Calculated properties

| crystal | symmetry | system | functional | remark | energy of cleavage [J/m^2] |
|---|---|---|---|---|---|
| ZrSnS2Se2 | Pm | sheet, 1 layer | r2SCAN+D3(BJ) | - | 0.3 |
| BN | Fmm2 | sheet, 2 layers | non-SCC DFTB+LJ (tight binding) | doubtful: it includes the strain energy of another functional's geometry | 0.6 |
| ZrSeTe | P3m1 | atomically thin sheet, 5-layer slab | r2SCAN+D3(BJ) | - | 0.4 |
| TiSnPtSe6 | Cm | sheet, 1 layer | PBE+D3(BJ) | - | 0.5 |
| CdI2-type CoO2 | - | atomically thin sheet, layer count 1 | r2SCAN+D3(BJ) | - | 0.4 |
| Sn3Se4S2 | P-1 | atomically thin sheet, 2-layer slab | PBE+D3(BJ) | - | 0.4 |
| MoSeTe | Pnma | atomically thin sheet, 3-layer slab | PBE+D3(BJ) | - | 0.6 |
| CrSBr | Pmmn | sheet, 2 layers | LDA | - | 0.2 |